Task: estimate the rev-vdW-DF2 result for tetragonal MgSe [P4_2/mnm].
Answer: volume of the conventional unit cell 227.3 Å³, number of formula units Z 4 and volume per atom 28.41 Å³

Q: What does Stillinger-Weber (force field) give for hexagonal CdZn2Se3 [P6_3mc]?
A: The volume of the conventional unit cell (12 atoms) is 291.6 Å³.

Q: What does PET-OMAD-S (machine-learned potential) give for orthorhombic NbIrGe [Pnma]?
A: The volume of the conventional unit cell is 184.3 Å³ and the number of formula units Z is 4.

Q: What does mBEEF give for cubic TiFeRhGe [F-43m]?
A: The volume of the conventional unit cell (16 atoms) is 210.3 Å³.